When Co4GeNb9 (I4/mcm) is calculated with r2SCAN, the net magnetization is 0.00 Bohr magnetons per atom.
When spinel zinc iron oxide (Fd-3m) is calculated with r2SCAN+U, the net magnetization is 0.00 Bohr magnetons per atom.